DD-RSH-CAM with spin-orbit coupling predicts that tetragonal Ga₂TeS₂ (I4₁md) has a calculated DD-RSH-CAM minimum direct gap minus fundamental gap of 0.07 eV.

DD-RSH-CAM with spin-orbit coupling gives rhombohedral ordered Mg₀.₅Cd₀.₅O (R3̄m) a calculated DD-RSH-CAM minimum direct gap minus fundamental gap of 0.51 eV.

DD-RSH-CAM with spin-orbit coupling predicts that monoclinic TaAlO₄ (C2/m) has a calculated DD-RSH-CAM minimum direct gap minus fundamental gap of 0.33 eV.

DD-RSH-CAM with spin-orbit coupling gives wurtzite GaN (P63mc) a calculated DD-RSH-CAM minimum direct gap minus fundamental gap of 0.00 eV.